At the a dielectric-dependent hybrid + SOC level, β-Al0.75In0.5Ga0.75O3/β-AlIn0.5Ga0.5O3 on β-Ga2O3(001) (remark: this method failed a lab check: barrier for holes) shows an Ev(β-Al0.75In0.5Ga0.75O3) - Ev(β-AlIn0.5Ga0.5O3) of 0.077 eV.
According to a dielectric-dependent hybrid + SOC, β-In0.25Ga1.75O3/β-Al0.75In0.25GaO3 on β-Al0.75In0.25GaO3(001) (remark: this method failed a lab check: barrier for holes) has an Ev(β-In0.25Ga1.75O3) - Ev(β-Al0.75In0.25GaO3) of 0.036 eV.